- Dy4Pt4BiSb3 in P-43m: DFT (r2SCAN) (remark: another spin order may be lower) net moment per formula unit 19.42 μB
- AgI in Cmcm: DFT (r2SCAN) total spin moment 0.00 μB per formula unit
- Bi14Mo5O36 in C2: DFT (r2SCAN) total magnetic moment per formula unit 0.00 μB
- Ti3Re2Ni in P-3m1: DFT (r2SCAN) (remark: the magnetic order is undecided) magnetic moment 0.19 μB per formula unit
- Sc2NiIr5B2 in P4/mbm: DFT (r2SCAN) total magnetic moment per formula unit 0.00 μB
- Pb2RuNbO6 in I4/m: DFT (PBEsol) (remark: another spin order may be lower) M_tot 0.99 μB per formula unit
- (H3O)Ti2O3(HF)F3·2H2O in P-1: r2SCAN+rVV10 total magnetic moment per formula unit 0.00 μB
- HgZnO2 in P-4m2: optB86b-vdW net moment 0.00 μB/formula unit
- Sc2Co5B4 in Pbam: DFT (r2SCAN) magnetic moment per formula unit 4.00 μB
- Co2Cu in I4/mmm: DFT (PBEsol) (remark: another spin order may be lower) total spin moment 3.17 μB/formula unit
- ThGa2 in P6/mmm: DFT (r2SCAN) magnetic moment per formula unit 0.00 μB
- Ba2CdSi2 in Immm: r2SCAN+rVV10 magnetic moment 0.00 μB/formula unit
- CrCoF6 in R-3: WC total spin moment 1.00 μB per formula unit
- Ba3Ir2CoO9 in P6_3/mmc: PBE+U magnetic moment 0.00 μB per formula unit
- tetragonal WO3 in P4/nmm: r2SCANh net magnetic moment 0.00 μB per formula unit
- Na3Ba2VO6 in Fddd: DFT (r2SCAN) net magnetic moment 0.00 μB per formula unit